Simulation summary

With r2SCAN+rVV10 with HSE06 band edges, we obtain for a gadolinium substitutional on silver (GdAg) in AgIn2AsS2 (space group I-4m2, no. 119) (remark: further charges may be stable; 4f levels left out) a (+2/+1) CTL above the VBM of 0.76 eV, a (+2/+1) CTL below the CBM of 0.04 eV, a (+1/0) CTL above the VBM of 0.79 eV and a (+1/0) CTL below the CBM of 0.01 eV.
With r2SCAN, we obtain for Hf2ZrIrN (space group Cmcm) an interband contribution to ε2 at 0.5 eV of 50, an interband contribution to ε2 at 0.75 eV of 39, an interband contribution to ε2 at 1 eV of 30, an interband contribution to ε2 at 1.25 eV of 25, an interband contribution to ε2 at 1.5 eV of 26 and an interband contribution to ε2 at 2 eV of 17.
Calculations on diffusion of interstitial aluminum in GeO2 (germanium oxide) (α-quartz, charge state +3) with CCSD(T) embedded in RPA+ (remark: this method missed its lab check) yield a barrier height for migration in the [0 0 1] direction of 0.40 eV.
With r2SCAN+rVV10, we obtain for Y6Sn2TeSe3 (space group C2/m, no. 12) a partial DOS of Y 4d states at EF per eV and Y atom of 0.47, a partial DOS of Sn 5s states at EF per eV and Sn atom of 0.002, a partial DOS of Sn 5p states at EF per eV and Sn atom of 0.16, a partial DOS of Te 5s states at EF per eV and Te atom of 0.004, a partial DOS of Te 5p states at EF per eV and Te atom of 0.074 and a partial DOS of Se 4p states at EF per eV and Se atom of 0.053.
Calculations on NbRh2Al3 (space group P4/mmm, no. 123) with HISS yield an electronic DOS in a window of about ±0.4 eV centered on the Fermi energy of 0.256 states/eV per atom.
With r2SCAN+rVV10, we obtain for CsNpSn2Br8 (space group P-1) a magnitude of the Np spin magnetic moment with spin-orbit coupling of 3.61 μ_B and a total spin magnetization with SOC of 3.88 μB per formula unit.
With r2SCAN, we obtain for Co2Ni3Cu (space group P-3m1, no. 164) a ΔEf of 0.05 eV atom⁻¹.
Calculations on Ba4FeTaO8 (space group Cmmm, no. 65) (at a temperature of 600 K) with r2SCAN+U yield a frequency below which phonons contribute 50% of κL of 52 cm-1 and a frequency below which phonons contribute 90% of κL of 242 cm-1.
Calculations on holes in the valence band of Ge2TeS2 (space group Cc, no. 9) with r2SCAN + SOC yield an absolute Seebeck coefficient S(T = 600 K) at doping level N = 1e+18 cm⁻³ of 666 uV/K, an absolute Seebeck coefficient S(T = 600 K) at doping level N = 1e+19 cm⁻³ of 469 uV/K, an absolute Seebeck coefficient S(T = 600 K) at doping level N = 1e+20 cm⁻³ of 277 uV/K and an absolute Seebeck coefficient S(T = 600 K) at doping level N = 1e+21 cm⁻³ of 110 uV/K.
With vdW-DF-cx, we obtain for Mo3Co2Ni (space group P-6m2) (remark: doubtful: it includes the strain energy of another functional's geometry) a ΔEf of 0.16 eV atom⁻¹.
Calculations on TiAuAl (space group Immm, no. 71) with PET-OMAD-S (machine-learned potential) yield a cell volume per atom of 15.9 Å^3/atom.
With HSE06, we obtain for Se vacancy in CdBe2Se3 (space group Fdd2) (site 16b at 0.0 0.26 0.14) (remark: further charges may be stable) a (+2/0) CTL above the VBM of 1.43 eV, a (+2/0) CTL below the CBM of 1.91 eV, a (0/-1) CTL above the VBM of 2.79 eV, a (0/-1) CTL below the CBM of 0.55 eV, a (-1/-2) CTL above the VBM of 3.22 eV and a (-1/-2) CTL below the CBM of 0.12 eV.
With r2SCAN with HSE06 band edges, we obtain for a nitrogen substitutional on carbon (NC) in ScAlCO (space group P6_3mc, no. 186) (in the growth limit that most favours this defect) (remark: further charges may be stable) a ΔEf(q = 0) with the Fermi energy at the VBM of 1.08 eV.
With r2SCAN + SOC, we obtain for CrPt6Zn (space group P4/mmm, no. 123) a local orbital moment on Cr for spin quantisation along the c axis of 0.083 μ_B.
With r2SCAN, we obtain for Y2ReO5 (space group I4/m, no. 87) a total magnetic moment per atom of 0.00 μB/atom.
With r2SCAN+rVV10, we obtain for tetragonal CrO2(100) deposited on TiO2(100) (P4_2/mnm) (remark: this method failed a lab check: work of separation) an ideal work of separation of 2.55 J m-2.